formula, symmetry, method, result
monoclinic Sr5Cr5O14, Cm, r2SCAN, unit cell volume (48 atoms) 600.0 Å³
cubic Hf7Ta, Im-3m, PBEsol, unit cell volume 330.9 Å³; number of formula units Z 2
9R-BaSiO3, -, HSE06, unit cell volume (hexagonal axes) 528.7 Å³; number of atoms in the cell 45; volume per atom 11.75 Å³
trigonal GeSiC, P3m1, PBEsol, unit cell volume 94.97 Å³; number of formula units Z 2
Ba2Nb5O9, P4/mmm, r2SCAN, unit cell volume 213.9 Å³; number of atoms in the cell 16
orthorhombic Fe3ZnAlB3, Cmcm, r2SCAN, unit cell volume (32 atoms) 299.5 Å³; volume per atom 9.360 Å³
tetragonal IrRh2Zn, I4/mmm, r2SCAN, unit cell volume 110.1 Å³; number of formula units Z 2
SiS2-type BeI2, -, rev-vdW-DF2, unit cell volume 402.9 Å³; number of atoms in the cell 12; volume per atom 33.57 Å³